DFT results

According to r2SCAN+rVV10, rhombohedral Cs$_{8}$AmO$_{6}$ (cesium americium oxide) (R$\bar{3}$, No. 148) has an energy above the ground-state hull of 37 meV/atom, an atomization energy per atom of 3.34 eV per atom, a mass per unit volume of 5.72 g/cm^3 and an E$_{form}$ (SOC) of -1.629 eV per atom.

At the r2SCAN meta-GGA level, tetragonal AsO$_{4}$Pr (I4$_{1}$/a, No. 88) (remark: 4f levels left out) shows an energy above the ground-state hull of 0.0 meV/atom and a mass per unit volume of 5.97 g/cm^3.

According to r2SCAN+rVV10, TbSb3S6 (P21/m) (remark: 4f levels left out) has an energy above the ground-state hull of 3 meV/atom, a mass per unit volume of 4.87 g/cm^3 and an E$_{form}$ (SOC) of -0.840 eV per atom.

According to r2SCAN+rVV10, C10H8CaCuO11 (C2/c) has an energy above the ground-state hull of 133 meV/atom, an atomization energy per atom of 5.26 eV per atom and a mass per unit volume of 2.08 g/cm^3.

According to r2SCAN+rVV10, monoclinic Li$_{3}$PuCl$_{7}$ (lithium plutonium chloride) (Cm, No. 8) has an energy above the ground-state hull of 59 meV/atom, an atomization energy per atom of 3.69 eV per atom, a mass per unit volume of 3.23 g/cm^3 and an E$_{form}$ (SOC) of -2.084 eV per atom.

At the r2SCAN+rVV10 level, InOF (Pmmn) shows an energy above the ground-state hull of 70 meV/atom, an atomization energy per atom of 4.41 eV per atom and a mass per unit volume of 6.51 g/cm^3. In the lab, InOF (Fddd) shows a density of 6.6 g/cm³.

According to r2SCAN meta-GGA, rhombohedral Pb$_{4}$CdF$_{10}$ (lead cadmium fluoride) (R$\bar{3}$m, No. 166) has an energy above the ground-state hull of 13 meV/atom, an atomization energy per atom of 3.94 eV per atom, a mass per unit volume of 7.62 g/cm^3 and an E$_{form}$ (SOC) of -2.427 eV per atom.

According to r2SCAN meta-GGA, Na4Ho3BiO8 (R-3m) has an energy above the ground-state hull of 29 meV/atom, a mass per unit volume of 6.89 g/cm^3 and an E$_{form}$ (SOC) of -2.637 eV per atom.